BaBi2Te4 (R-3m)
functional: HSE06
calculated Eg^dir: 1.006 eV

Na2PdH6 (Fm-3m), +3% uniaxial deformation along [001], cell otherwise fixed
functional: r2SCAN
static dielectric constant ε0: 7.4